Simulation summary

Within r2SCAN+rVV10, RbCu2Si (space group R-3m) is found to have a formation energy of -0.04 eV per atom.

Within r2SCAN+U+rVV10, averaged at 300 K, Tl2MnVBr6 (space group P2_1/c) is found to have a mean hole mass of 6.22 mₑ.

Within PET-OMAD-S (machine-learned potential), CaGaGeH (space group P3m1) is found to have a shear modulus (Hill average) of 33.38 GPa, a Young's modulus (Hill average) of 83.04 GPa, an elastic constant C11 of 130.9 GPa, an elastic constant C12 of 46.55 GPa, an elastic constant C13 of 27.08 GPa and an elastic constant C33 of 62.83 GPa.

Within HSE06 hybrid DFT, Cd3CuO4 (space group C2/m) is found to have a largest spin moment on one atom of 0.755 μB.

Within rev-vdW-DF2, an isolated sheet of Fe2SSe (space group P4mm) (4 monolayers) (remark: doubtful) is found to have a cleavage energy of 0.41 J/m².

MgNb2O6 (space group Pbcn) was studied in r2SCAN+rVV10, where its magnetic moment equals 0.00 μB per atom.

Within Stillinger-Weber (force field), zinc blende ZnS (space group F-43m) (+2% equibiaxial strain in (001), other strain components zero) is found to have an energy relative to the unstrained cell of 7.500 meV/atom and a mean in-plane stress, positive in tension of 2.910 GPa.

red copper oxide (space group Pn-3m) (pressure: 8 GPa) was studied in DFT (PBEsol), where its calculated band gap equals 0.69 eV. Measurements on Cu2O (Pn-3m) at ambient pressure find a band gap of 2.17 eV (300 K, direct).

Within DFT-LDA, α-nickel sulphide (space group P6_3/mmc) (pressure: 10 GPa) is found to have a density of states within about 0.2 eV of the Fermi level of 0.564 states/eV per atom and a mean Fermi velocity of 3.806 10⁵ m/s.

Within r2SCAN meta-GGA, Gd2Ni3B6 (space group Cmmm) is found to have a formation energy of -0.56 eV per atom.

Within r2SCAN meta-GGA, ZnSnN2 (space group Pmc21) is found to have a density of 6.55 g/cm³, an energy above competing phases of -70 meV/atom and a cohesive energy of 3.67 eV/atom.

RbSr2Ta3O10 (space group P4/mmm) was studied in r2SCAN meta-GGA, where its density equals 6.78 g/cm³ and its cohesive energy equals 6.72 eV/atom.

Within MACE-MPA-0 (machine-learned potential), TiSnSe4 (space group Imma) is found to have a lowest optical phonon at the zone centre (negative if imaginary) of 30.22 cm⁻¹.

Within r2SCAN meta-GGA, GaSiP3 (space group Pnma) is found to have a calculated band gap of 0.00 eV.

Within DFT (PBE), RbTmS2 (space group R-3m) is found to have a density of 4.92 g/cm³ and an energy above competing phases of -174 meV/atom.

Within r2SCAN+rVV10 with independent particles and HSE06's gap, at long wavelengths, BiSnBr2 (space group P21/m) (gap: HSE06, wavelength: 589, thickness: 500) is found to have a long-wave refractive index by independent particles of 3.13 and a long-wave birefringence by independent particles of 0.093.